{"formula": "ordered CdTe0.2Se0.8", "sg": "P3m1, No. 156", "case": "Mg_i", "xc": "r2SCAN+rVV10", "remark": "with one Cd atom pushed out of its site", "volume that one added Mg atom takes up [Å³]": 13.7}